According to r2SCAN meta-GGA, Ag2ZnAlF7 in Imma has a V<sub>zz</sub>(Zn) of -2.12 ×10²¹ V/m², a η of the EFG at Zn of 0.11, an absolute value of the nuclear quadrupole coupling constant of zinc of 6.25 MHz, a highest nuclear quadrupole resonance frequency of zinc of 1.87 MHz, a V<sub>zz</sub>(Al) of 0.42 ×10²¹ V/m² and a η of the EFG at Al of 0.26.
At the r2SCAN meta-GGA level, orthorhombic La<sub>12</sub>Ag<sub>5</sub>In in Immm shows a V<sub>zz</sub>(In) of 6.59 ×10²¹ V/m², a η of the EFG at In of 0.91, an absolute value of the nuclear quadrupole coupling constant of indium of 123 MHz and a highest nuclear quadrupole resonance frequency of indium of 19.1 MHz.
At the r2SCAN meta-GGA level, La2Cu3Zn in Fmmm shows a V<sub>zz</sub>(Zn) of 7.60 ×10²¹ V/m², a η of the EFG at Zn of 0.09, an absolute value of the nuclear quadrupole coupling constant of zinc of 22.4 MHz and a highest nuclear quadrupole resonance frequency of zinc of 6.71 MHz.
At the r2SCAN meta-GGA level, hexagonal Y<sub>2</sub>ZnC in P6<sub>3</sub>/mmc shows a V<sub>zz</sub>(C) of 0.49 ×10²¹ V/m² and a η of the EFG at C of 0.00.
At the r2SCAN meta-GGA level, monoclinic CaLuAgS<sub>3</sub> in C2/m shows a V<sub>zz</sub>(Lu) of 2.20 ×10²¹ V/m², a η of the EFG at Lu of 0.64, an absolute value of the nuclear quadrupole coupling constant of lutetium of 186 MHz and a highest nuclear quadrupole resonance frequency of lutetium of 38.1 MHz.
According to r2SCAN meta-GGA, La2Ni4GaAl in P-3m1 has a V<sub>zz</sub>(La) of -9.73 ×10²¹ V/m², a η of the EFG at La of 0.00, an absolute value of the nuclear quadrupole coupling constant of lanthanum of 48.5 MHz, a highest nuclear quadrupole resonance frequency of lanthanum of 10.4 MHz, a V<sub>zz</sub>(Ga) of 11.6 ×10²¹ V/m² and a η of the EFG at Ga of 0.00.
According to r²SCAN+rVV10, monoclinic Sb(HF<sub>2</sub>)F<sub>4</sub> in C2/m has a V<sub>zz</sub>(Sb) of 26.9 ×10²¹ V/m², a η of the EFG at Sb of 0.05, an absolute value of the nuclear quadrupole coupling constant of antimony of 354 MHz, a highest nuclear quadrupole resonance frequency of antimony of 106 MHz, a V<sub>zz</sub>(H) of 0.98 ×10²¹ V/m² and a η of the EFG at H of 0.23.
At the r2SCAN meta-GGA level, tetragonal Ca<sub>2</sub>MgAuN in P4/mmm shows a V<sub>zz</sub>(Ca) of -8.05 ×10²¹ V/m², a η of the EFG at Ca of 0.18, an absolute value of the nuclear quadrupole coupling constant of calcium of 7.94 MHz, a highest nuclear quadrupole resonance frequency of calcium of 1.70 MHz, a V<sub>zz</sub>(Mg) of -5.44 ×10²¹ V/m² and a η of the EFG at Mg of 0.00.